Computed values

r2SCAN run on perovskite PrVO3 (remark: 4f moments left out) finished: net magnetic moment = 0.00 μB per formula unit
r2SCAN run on Sr3SnSe2S2 [Fmm2] finished: net magnetic moment = 0.00 μB per formula unit